Simulation summary

1. Pb5SnS2Te4 [Pm]: r2SCAN+rVV10 unit cell volume 373.8 Å³, number of formula units Z 1
2. Fe$_{3}$Co$_{2}$PdNi$_{6}$ [Pm]: DFT (PBEsol) conventional cell volume (12 atoms) 131.8 Å³
3. KNaLi$_{2}$Te$_{2}$ [P4mm]: r2SCAN meta-GGA cell volume V 166.1 Å³, number of formula units Z 1, volume per atom 27.68 Å³
4. alpha-manganese molybdate: BLYP conventional cell volume (Z = 8) 716.2 Å³
5. BeCl$_{2}$ (beryllium chloride) [Fm$\bar{3}$m]: r2SCAN+D3(BJ) unit-cell volume (12 atoms) 210.9 Å³, volume per atom 17.58 Å³
6. LaPtAl$_{3}$ [I4mm]: DFT-LDA unit cell volume (10 atoms) 196.8 Å³
7. Ti$_{4}$Mn$_{2}$N [Fd$\bar{3}$m]: r2SCAN meta-GGA cell volume V 1518 Å³, number of formula units Z 16
8. Mo$_{4}$Se$_{5}$S$_{3}$ [Cm]: rev-vdW-DF2 cell volume 470.9 Å³, number of formula units Z 2, volume per atom 19.62 Å³